Simulation summary

BaTaNbSe4 [Pbcm, no. 57] by hybrid DFT (HSE06) -> unit cell volume 696.4 Å³, number of formula units Z 4
Y2ZnTiO6 [R-3] by hybrid DFT (HSE06) -> unit-cell volume (hexagonal axes) 349.3 Å³, number of formula units Z 3
zinc-blende iron mononitride by WC -> unit cell volume 73.14 Å³, number of atoms in the cell 8, volume per atom 9.143 Å³
Sc2GaIn3N6 [Cm, no. 8] by DFT-PBEsol -> cell volume V (24 atoms) 279.8 Å³
Sb3S2 [R-3m, no. 166] by PET-OMat-S (machine-learned potential) -> unit cell volume (hexagonal axes, 15 atoms) 390.9 Å³
Cu2MgSiS4 [I-42m, no. 121] by DFT (r2SCAN) -> unit cell volume (Z = 2) 296.7 Å³
cubic trivanadium silicide by DFT (r2SCAN) -> unit-cell volume 102.4 Å³, number of formula units Z 2
IrNi2Ge2Si [P4mm] by DFT (LDA) -> volume of the conventional unit cell (6 atoms) 79.63 Å³
PdPtCoTe6 [P312, no. 149] by MACE-MPA-0 (machine-learned potential) -> conventional cell volume (Z = 1) 226.0 Å³
TaW2 [I4/mmm] by DFT-PBE -> volume of the unit cell 100.3 Å³, number of formula units Z 2, volume per atom 16.71 Å³
YScTi2V2Ir4 [C222, no. 21] by HSE12s -> unit cell volume 357.7 Å³, number of formula units Z 2, volume per atom 17.88 Å³
Cs2BaF4 [I4/mmm, no. 139] by DFT-PBEsol -> unit cell volume (Z = 2) 375.4 Å³
Y2C2Te [I41/amd] by r2SCAN+rVV10 -> unit cell volume (40 atoms) 787.2 Å³, volume per atom 19.68 Å³
BaLa3Fe4O12 [Cm, no. 8] by r2SCAN+U -> unit cell volume (40 atoms) 488.4 Å³, volume per atom 12.21 Å³
FeTe2 [C2/m] by DFT (r2SCAN) -> unit cell volume (18 atoms) 456.3 Å³
Ba2CaSn3O9 [Cmmm] by rigid-ion Morse (force field) -> volume of the conventional unit cell 410.2 Å³, number of formula units Z 2